Calculated properties

LaY2Pt (space group Pnma) by DFT-r2SCAN => unit-cell volume (Z = 4) 475.2 Å³
MgCd3HgTe5 (space group Imm2) by MACE-MPA-0 (machine-learned potential) => unit-cell volume 729.3 Å³, number of formula units Z 2, volume per atom 36.47 Å³
NiAgCu2 (space group R3m) by EAM (force field) => unit-cell volume (hexagonal axes, 12 atoms) 160.2 Å³, volume per atom 13.35 Å³
Si2S (space group Cmcm) by HSE06+D3 => unit-cell volume 246.0 Å³, number of atoms in the cell 12, volume per atom 20.50 Å³
SrPtPdGa2 (space group I-4m2) by DFT-PBEsol => unit-cell volume (Z = 2) 193.1 Å³
fluorite-type cobalt disilicide (space group Fm-3m) by DFT-PBEsol => unit-cell volume (Z = 4) 149.9 Å³
Na2CeTiS4 (space group P2/m) by DFT-r2SCAN => unit-cell volume 174.3 Å³, number of atoms in the cell 8, volume per atom 21.79 Å³
Ti4Fe5Ga (space group P4/mmm) by DFT-r2SCAN => unit-cell volume 124.6 Å³, number of atoms in the cell 10, volume per atom 12.46 Å³
VRuCo2 (space group P4/mmm) by DFT-r2SCAN => unit-cell volume (4 atoms) 46.09 Å³
K4TiO4 (space group P-421c) by DFT-r2SCAN => unit-cell volume 328.3 Å³, number of formula units Z 2, volume per atom 18.24 Å³
half-Heusler TiIrAs (space group F-43m) by DFT-r2SCAN => unit-cell volume 205.9 Å³, number of formula units Z 4
Al2AsBi (space group P-4m2) by SevenNet-0+D3(BJ) (machine-learned potential) => unit-cell volume 107.0 Å³, number of formula units Z 1
BaEu2NiO5 (space group Immm) by r2SCAN+U => unit-cell volume 256.1 Å³, number of formula units Z 2
Li2BiAsO6 (space group C2) by DFT-PBEsol => unit-cell volume (20 atoms) 228.0 Å³
Li2RaGeTe2Se2 (space group Fmm2) by DFT-PBEsol => unit-cell volume 919.7 Å³, number of atoms in the cell 32, volume per atom 28.74 Å³
TaCo5Al4 (space group P4/mmm) by DFT-PBEsol => unit-cell volume 117.2 Å³, number of formula units Z 1, volume per atom 11.72 Å³
LaNi4Ga (space group Cmmm) by DFT-r2SCAN => unit-cell volume 174.7 Å³, number of formula units Z 2, volume per atom 14.56 Å³
Ni2CuInBi (space group P3m1) by DFT-PBEsol => unit-cell volume 83.06 Å³, number of formula units Z 1
Mo3WSe8 (space group Imm2) by GFN1-xTB (tight binding) => unit-cell volume (24 atoms) 473.6 Å³
SrMgFe2 (space group P4/nmm) by DFT-r2SCAN => unit-cell volume (Z = 12) 1160 Å³, volume per atom 24.16 Å³
Ba2WO5 (space group Pnma) by DFT-r2SCAN => unit-cell volume 490.9 Å³, number of atoms in the cell 32
GaAl2As2Sb (space group Pm) by DFT-r2SCAN => unit-cell volume 297.5 Å³, number of formula units Z 2, volume per atom 24.80 Å³
YTaO2(TeO3)2 (space group Cmce) by DFT-r2SCAN => unit-cell volume 1331 Å³, number of atoms in the cell 96
ordered PtS0.5Se1.5 (space group P3m1) by PBE+D3(BJ) => unit-cell volume (6 atoms) 114.4 Å³